LDA run on CaYAgGa [F-43m] finished: electronic density of states near the Fermi level (within about 0.2 eV) = 0.592 states/eV per atom, mean Fermi velocity ⟨vF⟩ = 4.900 10⁵ m/s
r²SCAN+rVV10 run on La6CoSn2 [P-62m] finished: electronic density of states near the Fermi level (within about 0.2 eV) = 1.242 states/eV per atom
WC run on Zr2TiSi2 [P4/mbm] finished: electronic density of states near the Fermi level (within about 0.2 eV) = 1.008 states/eV per atom
r²SCAN run on Hf2FeIr2CoGa2 [P-4m2] (remark: doubtful) finished: electronic density of states near the Fermi level (within about 0.2 eV) = 0.325 states/eV per atom, spin polarization near the Fermi level = -5.60 %, elastic modulus C11 = 186.8 GPa, elastic modulus C12 = 19.63 GPa, elastic modulus C13 = 106.1 GPa, elastic modulus C33 = 207.1 GPa
r²SCAN run on IrNiO4, slab model of the (010) surface, about 12 Å thick ({110} on the underlying tetragonal axes) finished: electronic density of states near the Fermi level (within about 0.2 eV) = 0.459 states/eV per atom, spin polarization near the Fermi level = 3.02 %, highest spin magnetic moment among all atomic sites = 1.379 μB
rMS-RPBEl run on ordered SnS1.5Te0.5 [P3m1], -3% uniaxial strain along [1-100] finished: electronic density of states near the Fermi level (within about 0.2 eV) = 0.275 states/eV per atom
optB88-vdW run on Pd2AsTe, slab model of the (11-20) surface, about 8 Å thick finished: electronic density of states near the Fermi level (within about 0.2 eV) = 0.472 states/eV per atom